- Sr2MgSn (#225): DFT-r2SCAN unit cell volume (Z = 4) 538.4 Å³, volume per atom 33.65 Å³
- Hg3As4O12Cl2 (P-1): r²SCAN+rVV10 cell volume V 313.3 Å³, number of atoms in the cell 21
- Mg2SSe (#122): DFT-HSE06 volume of the unit cell (16 atoms) 391.4 Å³, volume per atom 24.46 Å³
- α-cadmium(II) sulfate: r²SCAN+rVV10 cell volume 143.8 Å³, number of atoms in the cell 12, volume per atom 11.98 Å³
- KTaO3 (Amm2): DFT-PBE unit cell volume (Z = 2) 130.8 Å³
- Ti2Ta3W (#2): DFT-r2SCAN unit cell volume (12 atoms) 207.6 Å³
- ZnIn3S4 (R-3m): DFT-r2SCAN cell volume (hexagonal axes) 1284 Å³, number of formula units Z 6, volume per atom 26.74 Å³
- BaSrNBr (#160): WC unit cell volume (hexagonal axes, 12 atoms) 312.1 Å³
- RbLaO2 (#194): DFT-r2SCAN unit cell volume 157.9 Å³, number of formula units Z 2
- cubic zirconium mononitride: TM volume of the conventional unit cell 96.11 Å³, number of formula units Z 4
- ScPt3B (#221): DFT-PBEsol volume of the conventional unit cell 74.47 Å³, number of atoms in the cell 5
- Y2ThS4 (#123): DFT-r2SCAN unit cell volume 171.6 Å³, number of atoms in the cell 7
- BST 50/50 (#99): DFT-PBE unit-cell volume 128.9 Å³, number of atoms in the cell 10
- VMo5ZrN7 (R3m): MACE-MPA-0 (machine-learned potential) volume of the conventional unit cell (hexagonal axes) 450.2 Å³, number of formula units Z 3
- stannic oxide (#56): rigid-ion Morse (force field) unit cell volume 432.9 Å³, number of formula units Z 8, volume per atom 18.04 Å³
- FeCoSi4 (#74): MACE-MPA-0 (machine-learned potential) unit cell volume 624.1 Å³, number of formula units Z 8
- lanthanum indium oxide (#74): DFT-HSE06 volume of the unit cell 282.0 Å³, number of formula units Z 4, volume per atom 14.10 Å³
- Mg3HfTi2Ag6 (#65): DFT-PBEsol unit cell volume 420.5 Å³, number of formula units Z 2, volume per atom 17.52 Å³
- Ta2CO (#164): DFT-r2SCAN unit cell volume 90.31 Å³, number of atoms in the cell 8
- TaNiSi (#216): SevenNet-0 (machine-learned potential) cell volume (Z = 4) 178.7 Å³
- Pb2MgSbP (#36): DFT-HSE06 cell volume (20 atoms) 568.1 Å³
- TaNb3C4 (Cmmm): DFT-PBE unit cell volume 180.1 Å³, number of formula units Z 2, volume per atom 11.26 Å³
- Cs2Fe3ZrF12 (#166): DFT-PBE unit-cell volume (hexagonal axes) 977.3 Å³, number of atoms in the cell 54
- Ta4GaGeC2 (#187): SOGGA volume of the conventional unit cell 111.1 Å³, number of atoms in the cell 8